DFT results

compound & space group & system & functional & result \\
\hline
In2O3 & Pbcn & neutral O vacancy, site 4c at 0 0.96 0.25, O-rich & r2SCAN & formation energy before relaxation 3.79 eV; net magnetic moment change Δμ 0.0 μ_B \\
SrLa2S2F4 & I4/mmm & - & r2SCAN & dimensionless Fröhlich coupling strength for electrons 2.51; binding energy of the electron polaron 112 meV; e⁻ polaron eff. mass 1.1 m_e; Frohlich coupling strength for holes 3.25; polaronic binding energy of a hole 147 meV; hole polaron effective mass 2.9 m_e \\